## bilayer of InGeTe
r2SCAN+rVV10 results
normal stiffness per unit area: 35.5 GPa/nm
shear-mode force constant per unit area: 11.1 GPa/nm
interlayer gap measured between outermost atom centers: 3.41 Å